Computed values

Ba2ZrTe2Se2 (space group Pbam) by r2SCAN+rVV10 => volume of the conventional unit cell 478.8 Å³, number of atoms in the cell 14
tetragonal GeSi2N4 (space group I-42d) by DFT (LDA) => volume of the conventional unit cell (Z = 4) 276.8 Å³, volume per atom 9.886 Å³
CuMg2AlTe4 (space group I-4) by r2SCAN+rVV10 => volume of the conventional unit cell 481.3 Å³, number of formula units Z 2
BiGaF6 (space group R-3) by r2SCAN+D3(BJ)-ATM => volume of the conventional unit cell (hexagonal axes) 339.9 Å³, number of formula units Z 3
Bi2TeF4 (space group Cm) by r2SCAN+D4 => volume of the conventional unit cell 267.8 Å³, number of formula units Z 2
Na3Np3ZrS8 (space group R-3m) by DFT-r2SCAN => volume of the conventional unit cell (hexagonal axes, 45 atoms) 1117 Å³, volume per atom 24.82 Å³
rhombohedral Ca4NiO6 (space group R-3c) by DFT-r2SCAN => volume of the conventional unit cell (hexagonal axes, Z = 6) 793.3 Å³, volume per atom 12.02 Å³
cubic AgSeF6 (space group Fm-3m) by DFT-PBEsol => volume of the conventional unit cell 565.0 Å³, number of formula units Z 4
tetragonal YGeB (space group I41md) by DFT-r2SCAN => volume of the conventional unit cell (Z = 4) 189.4 Å³
monoclinic TaNiAu (space group C2/m) by DFT-r2SCAN => volume of the conventional unit cell 180.5 Å³, number of formula units Z 4, volume per atom 15.04 Å³
Y4Hf2As5P (space group Cm) by MACE-MPA-0 (machine-learned potential) => volume of the conventional unit cell 538.9 Å³, number of formula units Z 2
BaSrPtO3 (space group C2/m) by DFT-HSE06 => volume of the conventional unit cell (24 atoms) 391.9 Å³, volume per atom 16.33 Å³
tetragonal La3Ti2Ge4N11 (space group P4) by DFT-r2SCAN => volume of the conventional unit cell (Z = 2) 582.8 Å³
Mn2SiO4 (space group Pnma) by SCAN => volume of the conventional unit cell 319.8 Å³, number of atoms in the cell 28
wurtz-stannite Ag2CdGeS4 by r2SCAN+rVV10 => volume of the conventional unit cell 361.6 Å³, number of formula units Z 2
La4ScTe5 (space group I4/mmm) by r2SCAN+rVV10 => volume of the conventional unit cell (20 atoms) 643.4 Å³